First-principles data

At the MS-PBEl level, trigonal NbWMo (P3m1, No. 156) shows a cell volume of 48.82 Å³ and a number of formula units Z of 1.

At the r2SCAN+D3(BJ)-ATM level, orthorhombic SrCaZnBi2 (Cmc21, No. 36) shows a conventional cell volume (Z = 4) of 616.0 Å³.

At the DFT (PBEsol) level, trigonal MnCu3Al6 (P3m1, No. 156) shows a cell volume of 144.8 Å³, a number of formula units Z of 1 and a volume per atom of 14.48 Å³.

At the B3LYP level, pyrite-type zinc disulfide shows a unit cell volume of 224.5 Å³, a number of atoms in the cell of 12 and a volume per atom of 18.71 Å³.

According to DFT (PBEsol), tetragonal YPd3Ge (P4mm, No. 99) has a unit-cell volume (5 atoms) of 88.95 Å³ and a volume per atom of 17.79 Å³.

At the r2SCAN+rVV10 level, Ta(BF4)F4 (C2/m) shows a volume of the unit cell of 576.0 Å³ and a number of atoms in the cell of 40.

According to r2SCAN+rVV10, hexagonal KVBr3 (P63/mmc, No. 194) has a cell volume of 284.3 Å³ and a number of formula units Z of 2.

According to r2SCAN+D4, monoclinic BaAgInP2 (C2/m, No. 12) has a conventional cell volume (20 atoms) of 525.3 Å³.

According to DFT (PBEsol), cubic Cu3AsS4 (P-43m, No. 215) has a unit cell volume (Z = 1) of 137.1 Å³ and a volume per atom of 17.14 Å³.

At the r2SCAN meta-GGA level, BiNiSe (P213) shows a unit-cell volume (12 atoms) of 240.6 Å³.

According to AM05, tetragonal In2PAs (P-4m2, No. 115) has a volume of the conventional unit cell (4 atoms) of 107.6 Å³ and a volume per atom of 26.91 Å³.

At the r2SCAN+D3 level, rhombohedral LiSn2As2 (R-3m, No. 166) shows a cell volume V (hexagonal axes, Z = 3) of 345.8 Å³ and a volume per atom of 23.05 Å³.

According to r2SCAN meta-GGA, tetragonal Sr2Ag4Sn3Sb (P-4m2, No. 115) has a cell volume V of 257.9 Å³, a number of atoms in the cell of 10 and a volume per atom of 25.79 Å³.

At the r2SCAN meta-GGA level, orthorhombic Ta5Au (Cmmm, No. 65) shows a unit cell volume (12 atoms) of 213.2 Å³.

At the WC level, tetragonal TlInCuCl2Br2 (I4mm, No. 107) shows a unit-cell volume (Z = 2) of 358.1 Å³ and a volume per atom of 25.58 Å³.

According to PBE+U, monoclinic Cu2NiAs2O7 (C2/c, No. 15) has a cell volume of 690.7 Å³ and a number of atoms in the cell of 48.

At the DFT (PBEsol) level, hexagonal Ca3ZnAl3Sn2 (P-62m, No. 189) shows a volume of the unit cell of 203.8 Å³ and a number of formula units Z of 1.

According to r2SCAN+rVV10, orthorhombic HfGeF8 (Pbcm, No. 57) has a cell volume (40 atoms) of 464.4 Å³.

According to GFN1-xTB (tight binding), GeSi3C3Sn (P3m1) has a volume of the unit cell (Z = 1) of 112.6 Å³.

According to r2SCAN meta-GGA, monoclinic Ir2Al8Si (C2/m, No. 12) has a unit-cell volume of 336.4 Å³, a number of atoms in the cell of 22 and a volume per atom of 15.29 Å³.

At the DFT (PBE) level, Sc2Co5B4 (Pbam) shows a volume of the unit cell of 218.2 Å³, a number of atoms in the cell of 22 and a volume per atom of 9.920 Å³.

At the DFT (PBEsol) level, tetragonal GeZrN2 (P4/mmm, No. 123) shows a unit cell volume of 47.31 Å³ and a number of formula units Z of 1.

According to r2SCAN meta-GGA, cubic MgCu2Al (Fm-3m, No. 225) has a volume of the unit cell of 220.6 Å³ and a number of atoms in the cell of 16.

At the r2SCAN meta-GGA level, Cu24Al7Bi (Imm2) shows a conventional cell volume (64 atoms) of 799.4 Å³ and a volume per atom of 12.49 Å³.

At the DFT (PBEsol) level, cubic Mg3HgTe4 (P-43m, No. 215) shows a cell volume of 269.0 Å³ and a number of formula units Z of 1.

At the r2SCAN meta-GGA level, tetragonal EuPtAl2Ge (I4mm, No. 107) shows a conventional cell volume (Z = 2) of 195.4 Å³.

At the PET-OMAD-S (machine-learned potential) level, tetragonal TiGeO4 (I-4m2, No. 119) shows a volume of the unit cell (12 atoms) of 132.5 Å³.

At the DFT (PBEsol) level, triclinic copper(II) tantalate (P-1, No. 2) (remark: not the ground state) shows a volume of the unit cell of 111.7 Å³ and a number of formula units Z of 1.

At the OFR2 level, tetragonal GdPt3Ge (P4mm, No. 99) shows a volume of the unit cell (5 atoms) of 92.33 Å³ and a volume per atom of 18.47 Å³.

At the DFT (PBEsol) level, tetragonal MgZn4S4Te (I-4m2, No. 119) shows a unit cell volume (20 atoms) of 430.3 Å³ and a volume per atom of 21.51 Å³.

At the r2SCAN meta-GGA level, Fe5B6 (Cmmm) shows a cell volume of 173.1 Å³ and a number of formula units Z of 2.

According to HSE06 hybrid DFT, monoclinic Li2In2SiS6 (Cc, No. 9) has a unit cell volume of 989.1 Å³ and a number of atoms in the cell of 44.